According to PBEsol+DMFT, rhombohedral Ca2RuZn3 in R-3m has an electronic specific-heat coefficient γ of 7.206 mJ/(mol K²).

According to r2SCAN, hexagonal La3CuAl3Sn2 in P-62m has a convex hull distance ΔE_hull of 93 meV per atom, a cohesive energy per atom of 4.27 eV/atom, a density of states at the Fermi energy of 0.45 per eV per atom, a Sommerfeld constant without mass enhancement of 9.45 mJ/(mol K²), a ρ of 5.91 g/cc and a formation energy per atom including spin-orbit coupling of -0.604 eV/atom.

At the PBEsol+DMFT level, orthorhombic NbFe2B4 in Immm shows an electronic specific-heat coefficient γ of 31.080 mJ/(mol K²).

At the r²SCAN+U+rVV10 level, triclinic MoF4 in P1 shows a vib. entropy (50 K) of 8.5 J/(mol K), a vib. entropy (100 K) of 27.5 J/(mol K), a vib. entropy (200 K) of 69.5 J/(mol K), a vib. entropy (298 K) of 106.0 J/(mol K), a vib. entropy (600 K) of 182.5 J/(mol K) and a vib. entropy (1000 K) of 244.0 J/(mol K).